Simulation summary

[HSE06] orthorhombic Al₃GaSb₃As [#25], +1.5% biaxial strain parallel to (100): longest As–neighbour distance in the first coordination sphere = 2.548 Å, strain along the (100) plane normal = -0.810 %